r2SCAN gives LaCu2ScO2Se2 (P4mm) (remark: has imaginary modes) a softest phonon mode frequency (negative if unstable) of -31 cm-1, a phonon cut-off frequency ν_max of 581 cm-1 and a highest LO phonon frequency at Γ of 566 cm-1.

r2SCAN+rVV10 gives Fm-3m lithium chloride (100) grown on I-42m Zr3GeO8(001) a work of separation (WoS) of 1.04 J m-2, a minimum interfacial distance of 1.92 Å and an interfacial dipole energy of -0.66 eV.